{"formula": "CuBe18BSe20", "sg": "#3", "xc": "HSE06", "unit-cell volume (40 atoms) [Å³]": 682.8}
{"formula": "Cs2LiYI6", "sg": "#225", "xc": "N12", "unit-cell volume [Å³]": 1700, "number of atoms in the cell": 40}
{"formula": "Mg2ZnO3", "sg": "#164", "xc": "r²SCAN+rVV10", "unit-cell volume (Z = 1) [Å³]": 56.22, "volume per atom [Å³]": 9.370}
{"formula": "FeAuBi3", "sg": "#11", "xc": "HSE06", "unit-cell volume [Å³]": 257.1, "number of formula units Z": 2}